1. Rh2Pt5 (C2/m): r2SCAN mean Rh Bader volume 13.5 Å³, mean Pt Bader volume 15.6 Å³